Simulation summary

[r2SCAN] Hf3Au2In3 in P-62m: field gradient Vzz (Hf) = 18.7 ×10²¹ V/m², quadrupole coupling size (Hf) = 1523 MHz, field gradient Vzz (In) = -8.97 ×10²¹ V/m², field gradient's asymmetry (In) = 0.90
[r2SCAN+U] NiGeF6 in R-3: field gradient Vzz (Ni) = -0.21 ×10²¹ V/m², field gradient's asymmetry (Ni) = 0.00, quadrupole coupling size (Ni) = 0.839 MHz, highest NQR line (Ni) = 0.420 MHz, field gradient Vzz (Ge) = -0.42 ×10²¹ V/m², field gradient's asymmetry (Ge) = 0.00